Simulation summary

## Sn5Ge2Si3 [Imm2]
GFN1-xTB (tight binding) results
unit-cell volume (20 atoms): 552.3 Å³
volume per atom: 27.61 Å³

## BiAgRb2Br6 [P4/mmm]
DFT (LDA) results
volume of the conventional unit cell: 343.3 Å³
number of atoms in the cell: 10